Computed values

[PET-MAD-S 1.6 (machine-learned potential)] hexagonal C3 Mo2 Si1 Zr2 (No. 186): unit cell volume = 207.1 Å³, number of atoms in the cell = 16